First-principles data

With r2SCAN meta-GGA, we obtain for SrPt3Be2 (space group No. 191) a conventional cell volume (Z = 1) of 93.48 Å³ and a volume per atom of 15.58 Å³.

With PET-MAD-S 1.6+D3(BJ) (machine-learned potential), we obtain for indium tribromide (InBr3) (space group No. 12) a unit cell volume of 497.5 Å³, a number of atoms in the cell of 16 and a volume per atom of 31.10 Å³.